Computed values

## LiInThCl6 (No. 163)
r2SCAN+rVV10 results
minimum Li–Cl interatomic distance: 2.58 Å
minimum Th–Cl interatomic distance: 2.69 Å
minimum In–Cl interatomic distance: 3.12 Å

## BaAuN (No. 12)
r2SCAN+rVV10 results
nearest-neighbour N–N distance: 1.23 Å
nearest-neighbour Au–Au distance: 2.71 Å
minimum Ba–N interatomic distance: 2.74 Å

## Rb3U3NpS8 (R-3m)
r2SCAN+rVV10 results
minimum U–S interatomic distance: 2.78 Å
minimum Np–S interatomic distance: 2.80 Å
minimum Rb–S interatomic distance: 3.33 Å

## RbNbB2O6 (No. 31)
r2SCAN results
minimum B–O interatomic distance: 1.35 Å
minimum Nb–O interatomic distance: 1.79 Å
minimum Rb–O interatomic distance: 2.98 Å